{"formula": "hexagonal Zn3SeC3", "sg": "P-6m2, No. 187", "xc": "LDA", "electronic DOS in a window of about ±0.2 eV centered on the Fermi energy [states/eV per atom]": 0.319}
{"formula": "tetragonal V8Co", "sg": "I4/mmm, No. 139", "xc": "GGA-PBEsol", "electronic DOS in a window of about ±0.2 eV centered on the Fermi energy [states/eV per atom]": 1.121}
{"formula": "tetragonal La2ZnSb4", "sg": "P-4m2, No. 115", "xc": "r²SCAN", "electronic DOS in a window of about ±0.2 eV centered on the Fermi energy [states/eV per atom]": 0.342}
{"formula": "TiIr4Pt", "sg": "F-43m", "xc": "HSE", "electronic DOS in a window of about ±0.2 eV centered on the Fermi energy [states/eV per atom]": 0.856}